Calculated properties

[PBEsol+SOC] BaFeO2H (P4/mmm, #123) (remark: another spin order may be lower): total magnetization = 2.92 μB per formula unit
[PBE+U] Ag2NiV3O10 (Pm, #6) (remark: another spin order may be lower): magnetic moment = 2.14 μB per formula unit
[r2SCAN] ReNi (P4/mmm, #123): magnetic moment = 0.00 μB/formula unit
[r2SCAN+rVV10] TmAgPo2 (P-42_1m, #113) (remark: 4f moments left out): total magnetization = 0.00 μB per formula unit
[r2SCAN] GdMgGa (P-62m, #189): total spin moment per formula unit = 0.00 μB
[r2SCAN+rVV10] cubic double perovskite Sr2AlSbO6: magnetic moment = 0.00 μB per formula unit
[LDA] FePt3Mg2 (P4/mmm, #123) (remark: another spin order may be lower): net magnetic moment = 3.54 μB/formula unit
[r2SCAN] Ba3Ta2O8 (R-3m, #166): magnetic moment = 0.00 μB per formula unit